[r2SCAN+rVV10] C10H10Cu3N4O12 in P2_1/c: hole mass within layers = 16 m_e, hole density of states mass = 7.5 m_e, effective density of valence states at 300 K = 5.2e+20 per cm³, distance to the next valence band of its spin = 0.00 eV, distance to the valence top of the other spin = 0.18 eV
[r2SCAN+U+rVV10] C6H12CaMnO12 in C2/c: hole mass within layers = 17 m_e, hole density of states mass = 9.8 m_e, effective density of valence states at 300 K = 7.7e+20 per cm³, distance to the next valence band of its spin = 0.00 eV, distance to the valence top of the other spin = 1.69 eV
[r2SCAN+rVV10] C22H22CoN4O6 in P-1: hole mass within layers = 9.6 m_e, hole density of states mass = 6.6 m_e, effective density of valence states at 300 K = 4.2e+20 per cm³, distance to the next valence band of its spin = 0.08 eV, distance to the valence top of the other spin = 0.36 eV